Within r2SCAN, rocksalt yttrium monoselenide is found to have a unit cell volume (Z = 4) of 191.0 Å³ and a volume per atom of 23.88 Å³.